Simulation summary

## YMg2Zn (F-43m)
r²SCAN results
electronic density of states at the Fermi level N(EF): 0.39 per eV per atom

## trigonal F6KMoPb (#163)
HSE results
theoretical minimum direct energy gap: 3.66 eV

## cubic BAs(111)B/cubic BeS(111)A interface, fit 4
r2SCAN+rVV10 results
remark: not checked against measurements
VBO (BAs relative to BeS): 1.85 eV

## monoclinic IN3Pb (#11)
HSE results
remark: doubtful: this method may have relaxed the cell to another structure than the given one
threshold energy for strong absorption (10 per micrometer): 3.583 eV

## Gd2W3O12 (Pbcn), 155Gd Mössbauer spectrum
r²SCAN results
Gd isomer shift relative to the SmPd3 source: 0.54 mm/s
signed quadrupole coupling constant (QCC) of Gd: 1.90 mm/s
Gd-site Vzz: 4.31 ×10²¹ V/m²
gadolinium electric field gradient (EFG) asymmetry parameter: 0.28

## cubic As4GeSe8 (#216)
r2SCAN+rVV10 results
C11: 43.7 GPa
C12: 38.3 GPa
C44: 11.1 GPa

## triclinic H9NSi3 (#2)
HSE results
theoretical electronic band gap: 5.24 eV

## triclinic GePtSe2Te2 (#2)
r2SCAN+rVV10 results
remark: doubtful: it relaxed to a cell whose proportions differ from the given one's by over 8%
electronic DOS in a window of about ±0.4 eV centered on the Fermi energy: 0.220 states/eV per atom
shear modulus (VRH average): 20.52 GPa
Young's modulus (Voigt–Reuss–Hill average): 51.45 GPa
maximum phonon frequency at Γ (simulation cell): 220.2 cm^-1
energy of mixing ΔE_mix (reference states: PtSeTe and GeSeTe, both in space group P21/m): -4.197 meV atom⁻¹
VRH Poisson's ratio: 0.254

## tetragonal Cu2NbSi4Zr (#99)
r²SCAN results
Zr-site Vzz: 1.50 ×10²¹ V/m²
zirconium electric field gradient (EFG) asymmetry parameter: 0.00
size of the Zr NMR quadrupolar coupling CQ: 6.37 MHz
max. NQR freq. (Zr): 1.91 MHz
Nb-site Vzz: -3.15 ×10²¹ V/m²
niobium electric field gradient (EFG) asymmetry parameter: 0.00

## tetragonal Ga2PtRhSr (#119)
r²SCAN results
Drude plasma energy ħΩ_p: 4.38 eV
RMS Fermi velocity: 6.12 ×10⁵ m/s
ρ0λ product: 17.1 ×10⁻¹⁶ Ω m²
ωp,min: 3.80 eV
largest intraband plasma frequency: 5.36 eV
resistivity–mean free path product along the best axis: 12.8 ×10⁻¹⁶ Ω m²

## monoclinic CCo2La6 (#12)
r2SCAN+rVV10 results
formation enthalpy: -0.02 eV per atom

## Ti2V3Fe (R-3m)
HSE12 results
cell volume per atom: 13.7 Å³/atom

## F-43m SiC(100) on Fm-3m LiF(100)
r2SCAN+rVV10 results
shortest interfacial contact distance: 1.72 Å

## SrCa3Al8 (R3m)
r²SCAN results
λ at the reflectance dip: 530 nm
dip reflectivity R_dip: 49 %

## rhombohedral NiSi64 (#166), oxygen at an interstitial site
the study of a defect (r2SCAN, against HSE06's band edges) results
energy of formation of the defect with the Fermi energy at the gap centre, in the growth limit that favours it: 1.53 eV
interstitial formation energy at mid-gap (elemental reference): -3.00 eV

## tetragonal Ga2SnTe (#122)
r2SCAN with spin–orbit coupling results
remark: The undoped crystal's own electrons and holes change the coefficient by 10 μV/K or more up to 10¹⁹ per cm³ at 600 K and up to 10¹⁹ at 900 K, and the second set's often at heavier doping and lower temperature too. Those values, of which some even have their sign reversed, hang on the gap, and on giving electrons and holes the same relaxation time. r2SCAN usually makes a gap too narrow. HSE06 gives these bands a gap of 0.56 eV
intrinsic carrier density at 300 K: 1.4e+16 cm⁻³
intrinsic carrier density at 600 K: 4.1e+17 cm⁻³
intrinsic carrier density at 900 K: 2.8e+18 cm⁻³

## tetragonal Ga2SSi (#122)
strained cells' stresses (r2SCAN) results
P-wave modulus M as provided to AMSET: 123 GPa

## cubic Cu4MgSn (#216)
r²SCAN results
ħω_max: 39 meV

## orthorhombic Al2GaRh (#63)
r²SCAN results
Rh-site Vzz: 3.37 ×10²¹ V/m²
rhodium electric field gradient (EFG) asymmetry parameter: 0.97
Ga-site Vzz: -9.87 ×10²¹ V/m²
gallium electric field gradient (EFG) asymmetry parameter: 0.27
size of the Ga NMR quadrupolar coupling CQ: 40.8 MHz
max. NQR freq. (Ga): 20.7 MHz

## C7H6Cl2N2O (P21/c)
r2SCAN+rVV10 results
hole eff. mass (8° from c): 6.0 m_0
hole effective mass along the b axis: 9.6 m_0
hole effective mass at 8° from the a* axis: 21 m_0

## cubic Al8Ir5 (#221)
r²SCAN results
bulk elastic modulus: 180 GPa

## rhombohedral Ca3O5Si, p-type conduction
HSE06 with spin–orbit coupling results
thermoelectric power (TEP) at 300 K with doping of 1e+18 per cubic centimetre: 666 uV/K
thermoelectric power (TEP) at 300 K with doping of 1e+19 per cubic centimetre: 468 uV/K
thermoelectric power (TEP) at 300 K with doping of 1e+20 per cubic centimetre: 274 uV/K
thermoelectric power (TEP) at 300 K with doping of 1e+21 per cubic centimetre: 100 uV/K

## monoclinic Ga3InSe3Te (#8), two-dimensional crystal, 1 layer
MACE-MPA-0+D3(BJ) (machine-learned potential) results
cleavage energy: 0.34 J/m^2

## orthorhombic BaBi4Cd4S2Sr3 (#38), at 3 GPa
optPBE-vdW results
theoretical electronic band gap: 0.00 eV